DFT results

CaH4C4O6 in C2221, at 300 K / r2SCAN meta-GGA / frequency below which heat is carried in 100 nm grains (50%): 70 cm-1
Ag3Cu3P2S8 in P1, holes / r²SCAN with spin–orbit coupling / highest power factor over relaxation time (300 K): 5.1 ×10¹⁰ W/(m K² s) / highest power factor over relaxation time (600 K): 17 ×10¹⁰ W/(m K² s) / highest power factor over relaxation time (900 K): 27 ×10¹⁰ W/(m K² s)
Ge₂Mo₃SiTi₃ in P6̄2m, uniaxial [0001] strain of -2% / GGA-PBEsol / lowest optical phonon at the zone centre (negative if imaginary): 130.7 cm⁻¹
LaBiO2I2 in P4mm / Boltzmann equation in r²SCAN+D4 / mean width of the phonons, as a share of their frequency, in r2SCAN with dispersion forces at 300 K: 9.8 %
ordered CaMg₀.₅Cd₀.₅O₂ in Cmmm / r²SCAN+D3(BJ)-ATM / volume: 12.4 Å³/atom
ordered Hf₀.₅Zr₀.₅Sb₀.₅As₀.₅ in P3̄m1 / MS2 (remark: doubtful: it includes the strain energy of another functional's geometry) / energy relative to the P-6m2 order: 1.190 meV/atom
Fe₄Zn₈Zr in I4/mmm / r2SCAN meta-GGA / resistivity times mean free path along worst axis: 16.8 ×10⁻¹⁶ Ω m²
F₆KNaPu in P3̄1c / r2SCAN meta-GGA / sizes of spin moments (with spin-orbit coupling, Pu): 3.36 μB / net spin moment (with spin-orbit coupling): 3.86 μB per formula unit
NiRhSr₂ in R3m / r2SCAN meta-GGA (remark: the magnetic order is undecided) / largest atomic moment: 0.18 μB / magnetisation: 0.00 T / size of the spin polarisation at Fermi level: 0.00 % / lead of parallel spins over the best other order: 0.0 meV per magnetic atom
Ga₂NiRh in P4/mmm / r2SCAN meta-GGA / permittivity at 633 nm (ε1): -0.92 / permittivity at 633 nm (ε2): 12
CoNi₂Zn₈ in Immm / r2SCAN meta-GGA / mean Bader basin volume (Co): 13.1 Å³ / mean Bader basin volume (Ni): 13.2 Å³ / mean Bader basin volume (Zn): 12.8 Å³
KMgO₈S₂ in P1̄ / r2SCAN meta-GGA / volume: 13.6 Å³/atom
HgCdTe2 in I-42d, holes / r²SCAN with spin–orbit coupling (remark: The undoped crystal's own electrons and holes change the coefficient by 10 μV/K or more up to 10¹⁸ per cm³ at 300 K, up to 10¹⁹ at 600 K and up to 10¹⁹ at 900 K, and the second set's often at heavier doping and lower temperature too. Those values, of which some even have their sign reversed, hang on the gap, and on giving electrons and holes the same relaxation time. r2SCAN usually makes a gap too narrow. HSE06 gives these bands a gap of 0.48 eV) / highest power factor over relaxation time (with a coefficient of at least 100 microvolt per K, 900 K): 29 ×10¹⁰ W/(m K² s)
K3Cr2Cl7 in I4/mmm / HSE06 hybrid DFT / computed band gap: 0.00 eV
Ba₇Nb₄O₂₁Ti₂ in R3̄m, for T = 300 K / r2SCAN meta-GGA / cubic forces at classical thermal displacements percent of harmonic: 15 / four phonon percent of heat carrying phonons scattering: 7 / tunnelling percent of conductivity: 19
Cs2AgPmI6 in P-3m1 / r²SCAN+rVV10 / mean electron mass: 0.82 m_e